At the r2SCAN level, rhombohedral LuMo6S8 in R-3 shows a shear modulus of 44.9 GPa, a Young's modulus of 117 GPa, a Poisson ratio of 0.30, a density of 6.20 g/cm³, a hydrostatic bulk modulus of 92.5 GPa and a universal anisotropy index of 1.9.
At the r²SCAN+U level, CsTlTi4V6O24 in R-3 shows a shear modulus of 41 GPa and a Young's modulus of 96 GPa.
According to r²SCAN+rVV10, G-phase Sc6Ni16Ge7 has a shear modulus of 79 GPa and a Young's modulus of 205 GPa.
According to r2SCAN, tetragonal LaCu4Au8 in I4/mmm has a shear modulus of 30.2 GPa, a Young's modulus of 84.2 GPa, a Poisson ratio of 0.39, a density of 14.8 g/cm³, a hydrostatic bulk modulus of 132 GPa and a universal anisotropy index of 0.79.
At the r²SCAN+rVV10 level, rhombohedral SrCu in R-3m shows a shear modulus of 11.6 GPa, a Young's modulus of 30.4 GPa, a Poisson ratio of 0.31, a density of 4.10 g/cm³, a hydrostatic bulk modulus of 25.1 GPa and a universal anisotropy index of 1.5.
According to r2SCAN, monoclinic HfTi4N4 in C2/m has a shear modulus of 130 GPa and a Young's modulus of 330 GPa.
According to r2SCAN, orthorhombic YRu2GeC in Cmcm has a shear modulus of 72.0 GPa, a Young's modulus of 191 GPa, a Poisson ratio of 0.32, a density of 8.02 g/cm³, a hydrostatic bulk modulus of 180 GPa and a universal anisotropy index of 0.29.
At the r2SCAN level, tetragonal Hf4ZrC4 in I4/m shows a shear modulus of 153 GPa, a Young's modulus of 366 GPa, a Poisson ratio of 0.20, a density of 11.2 g/cm³, a hydrostatic bulk modulus of 201 GPa and a universal anisotropy index of 0.04.
At the r²SCAN+rVV10 level, triclinic C2H10CeCl3O3 in P-1 shows a shear modulus of 7.5 GPa, a Young's modulus of 19.8 GPa, a Poisson ratio of 0.32, a density of 2.42 g/cm³, a hydrostatic bulk modulus of 16.5 GPa and a universal anisotropy index of 4.0.
At the r2SCAN level, tetragonal Sc5MgCu4 in P4/mmm shows a shear modulus of 41.9 GPa, a Young's modulus of 107 GPa, a Poisson ratio of 0.27, a density of 4.57 g/cm³, a hydrostatic bulk modulus of 77.8 GPa and a universal anisotropy index of 0.46.
According to r2SCAN, Ge3O4 in P42/mbc has a shear modulus of 31.5 GPa, a Young's modulus of 84.3 GPa, a Poisson ratio of 0.34, a density of 5.13 g/cm³, a hydrostatic bulk modulus of 85.9 GPa and a universal anisotropy index of 7.9.
At the r2SCAN level, SrBiTiNbO6 in F-43m shows a shear modulus of 51 GPa and a Young's modulus of 141 GPa.
According to r²SCAN+rVV10, monoclinic niobium(IV) telluride in C2/m has a shear modulus of 26 GPa and a Young's modulus of 65 GPa.
According to r²SCAN+rVV10, monoclinic CoRhTe4 in P2/m has a shear modulus of 23.0 GPa, a Young's modulus of 60.6 GPa, a Poisson ratio of 0.32, a density of 7.98 g/cm³, a hydrostatic bulk modulus of 48.4 GPa and a universal anisotropy index of 1.7.
According to r2SCAN, AgIrSbO6 in P-31c has a shear modulus of 29.8 GPa, a Young's modulus of 80.4 GPa, a Poisson ratio of 0.35, a density of 7.54 g/cm³, a hydrostatic bulk modulus of 66.8 GPa and a universal anisotropy index of 4.0.
At the r2SCAN level, orthorhombic Fe3Ni3Si2 in Pmmm shows a shear modulus of 78.6 GPa, a Young's modulus of 209 GPa, a Poisson ratio of 0.33, a density of 7.55 g/cm³, a hydrostatic bulk modulus of 200 GPa and a universal anisotropy index of 1.4.